We ran r2SCAN+rVV10 on Tl4Nb4O13 [F-43m] and found that its cell volume V (84 atoms) is 1189 Å³.

When Pb4GeSn3 [Cm] is calculated with PET-OMat-S (machine-learned potential), the cell volume V (16 atoms) is 614.2 Å³ and the volume per atom is 38.39 Å³.

We ran r2SCAN on monoclinic CaAg$_2$Se$_2$O$_6$ [C2/m] and found that its cell volume V is 316.4 Å³ and its number of atoms in the cell is 22.

When rhombohedral InF$_3$ (indium fluoride) [R$\bar{3}$c] is calculated with PET-MAD-S 1.6+D3(BJ) (machine-learned potential), the cell volume V (hexagonal axes) is 339.8 Å³, the number of atoms in the cell is 24 and the volume per atom is 14.16 Å³.

We ran BEEF-vdW on orthorhombic GaNi$_4$Hf [Cmmm] and found that its cell volume V is 160.8 Å³ and its number of atoms in the cell is 12.

When orthorhombic PdPtCoFe [Pmmm] is calculated with PET-OMat-S (machine-learned potential), the cell volume V is 54.45 Å³ and the number of formula units Z is 1.

We ran rSCAN on fcc Sb [Fm-3m] and found that its cell volume V is 109.0 Å³, its number of atoms in the cell is 4 and its volume per atom is 27.26 Å³.

When trigonal ordered CdSe$_{0.5}$Te$_{0.5}$ [P3m1] is calculated with PBE, the cell volume V is 130.7 Å³, the number of atoms in the cell is 4 and the volume per atom is 32.67 Å³.

We ran PBEsol on rhombohedral Pb$_2$CGe [R3m] and found that its cell volume V (hexagonal axes, 12 atoms) is 296.4 Å³.

When orthorhombic LiRbH$_2$I$_4$ [I222] is calculated with optB88-vdW, the cell volume V is 541.9 Å³ and the number of formula units Z is 2.

When tetragonal CdPd$_5$Sb [P4/mmm] is calculated with PBEsol, the cell volume V is 118.0 Å³ and the number of atoms in the cell is 7.

We ran PBEsol on tetragonal perovskite strontium stannate and found that its cell volume V is 265.3 Å³, its number of formula units Z is 4 and its volume per atom is 13.27 Å³.